tetragonal MgBaGe (P4/nmm) was studied in r²SCAN, where its mean on site force constant (Ba) equals 54 N/m, its mean on site force constant (Mg) equals 67 N/m and its mean on site force constant (Ge) equals 70 N/m.
tetragonal HfAg4Te4 (I-42m) was studied in r²SCAN+rVV10, where its mean on site force constant (Ag) equals 56 N/m, its mean on site force constant (Hf) equals 191 N/m and its mean on site force constant (Te) equals 119 N/m.
Within r²SCAN, Pd2Si (P-62m) is found to have a mean on site force constant (Pd) of 141 N/m and a mean on site force constant (Si) of 142 N/m.
Within r²SCAN+rVV10, BaGe2As2 (P42mc) is found to have a mean on site force constant (Ba) of 49 N/m, a mean on site force constant (Ge) of 168 N/m and a mean on site force constant (As) of 122 N/m.
rhombohedral MnFeTiP3O12 (R3c) was studied in r²SCAN+U, where its mean on site force constant (Mn) equals 106 N/m, its mean on site force constant (Fe) equals 293 N/m, its mean on site force constant (Ti) equals 392 N/m, its mean on site force constant (P) equals 988 N/m and its mean on site force constant (O) equals 349 N/m.
monoclinic indium trinitrate (In(NO3)3) (Cc) was studied in r²SCAN, where its mean on site force constant (In) equals 217 N/m, its mean on site force constant (N) equals 941 N/m and its mean on site force constant (O) equals 393 N/m.
orthorhombic NiCoSi (Pnma) was studied in r²SCAN, where its mean on site force constant (Co) equals 171 N/m, its mean on site force constant (Ni) equals 182 N/m and its mean on site force constant (Si) equals 185 N/m.
trigonal PtCoF6 (P-31c) was studied in r²SCAN+U, where its mean on site force constant (Co) equals 188 N/m, its mean on site force constant (Pt) equals 816 N/m and its mean on site force constant (F) equals 162 N/m.
gamma-phosphorus(V) nitride was studied in r²SCAN, where its mean on site force constant (P) equals 694 N/m and its mean on site force constant (N) equals 494 N/m.
BiSbS3 (Pnma) was studied in r²SCAN+rVV10, where its mean on site force constant (Bi) equals 101 N/m, its mean on site force constant (Sb) equals 108 N/m and its mean on site force constant (S) equals 93 N/m.
Within r²SCAN, cubic Mn2ZnS4 (Fd-3m) is found to have a mean on site force constant (Zn) of 93 N/m, a mean on site force constant (Mn) of 129 N/m and a mean on site force constant (S) of 108 N/m.
Within r²SCAN, BaAuF6 (P-1) is found to have a mean on site force constant (Ba) of 77 N/m, a mean on site force constant (Au) of 677 N/m and a mean on site force constant (F) of 115 N/m.
triclinic lithium metatantalate (LiTaO3) (P-1) was studied in r²SCAN, where its mean on site force constant (Li) equals 48 N/m, its mean on site force constant (Ta) equals 564 N/m and its mean on site force constant (O) equals 244 N/m.
Within r²SCAN+U, tetragonal Fe2SrBa2O6 (I4/mmm) is found to have a mean on site force constant (Ba) of 118 N/m, a mean on site force constant (Sr) of 130 N/m, a mean on site force constant (Fe) of 250 N/m and a mean on site force constant (O) of 135 N/m.
Hf3ZrO8 (I-42m) was studied in r²SCAN, where its mean on site force constant (Hf) equals 337 N/m, its mean on site force constant (Zr) equals 332 N/m and its mean on site force constant (O) equals 228 N/m.
Ba2Sc2(B2O5)(BO3)2 (C2/c) was studied in r²SCAN, where its mean on site force constant (Ba) equals 91 N/m, its mean on site force constant (Sc) equals 263 N/m, its mean on site force constant (B) equals 615 N/m and its mean on site force constant (O) equals 323 N/m.